| Compound | Space group | Method | Magnetic moment per atom [Bohr magnetons per atom] |
|---|---|---|---|
| Cs2MoOCl5 | I4mm, #107 | HSE06 hybrid DFT | 0.11 |
| NaBaTaTcO6 | F-43m | HSE06 hybrid DFT | 0.00 |
| NbV2Sb | Ama2 | r2SCAN meta-GGA | 0.00 |
| CdOI2 | I4/mmm | r2SCAN+rVV10 | 0.00 |